Computed values

Crystal, Space group, Case, Method, Remark, Result
cubic HgRh2Se4, Fd-3m, "Br replacing Se, at the chemical potential limit most favorable to the defect", r2SCAN with HSE06 band edges, further charges may be stable, "formation energy (charge +1, Fermi level at VBM) 0.15 eV; formation energy (charge 0, Fermi level at VBM) 1.09 eV"
Ru2Ge3, Pbcn, -, r2SCAN+SOC, "The undoped crystal's own electrons and holes change the coefficient by 10 μV/K or more up to 10¹⁸ per cm³ at 600 K and up to 10¹⁹ at 900 K, and the second set's often at heavier doping and lower temperature too. Those values hang on the gap, and on giving electrons and holes the same relaxation time. In the DFT code and without spin-orbit coupling, HSE06 gives these bands a gap of 0.87 eV", undoped c-axis Seebeck coefficient at 300 K 134 uV/K; undoped c-axis Seebeck coefficient at 600 K 30 uV/K; undoped c-axis Seebeck coefficient at 900 K -25 uV/K
trigonal CaCu2Ga2La, P-3m1, -, r²SCAN, -, absorption cross section per unit volume of a small sphere in water from 400 to 700 nm 31 μm²/μm³; absorption cross section per unit volume of a small sphere in water from 700 to 1350 nm 5.1 μm²/μm³
orthorhombic C2CaFeMn, Fdd2, -, PBEsol+DMFT, -, maximum dynamically screened moment of a d shell in the paramagnetic state 0.434 μ_B; maximum equal-time d-shell moment 1.902 μ_B; m*/m_band 1.455
rhombohedral magnesium hafnate, R-3, -, "G0W0@r2SCAN, before the exciton", -, "theoretical Eg (G0W0, no excitonic correction) 7.62 eV"
Sc2BC2, I4/mmm, -, r²SCAN, -, "plasma frequency 3.91 eV; square root of the mean-square Fermi velocity 4.48 ×10⁵ m/s; ρ0 × λ 15.6 ×10⁻¹⁶ Ω m²; ωp,min 2.94 eV; largest principal value of ωp 5.34 eV; ρ × λ (best axis) 10.5 ×10⁻¹⁶ Ω m²"
trigonal SnSe2(0001) grown on rhombohedral RbLaSe2(0001), -, -, r2SCAN+rVV10, -, work of separation W_sep 0.281 J m-2; shortest interatomic distance across the interface 3.33 Å; interfacial dipole shift 2.97 eV
monoclinic strontium molybdate(VI), P21/c, -, r2SCAN shifted to the HSE06 gap, -, photon energy hν at the 1 per micron onset of direct absorption 5.79 eV; theoretical energy difference ΔE (absorption onset minus band gap) 0.04 eV; photon energy hν at the 10 per micron onset of direct absorption 5.90 eV; 589 nm absorption coefficient due to k-conserving transitions 0.00 per μm; theoretical maximum power conversion efficiency of a 0.5 μm thick solar cell from direct absorption 0.0 %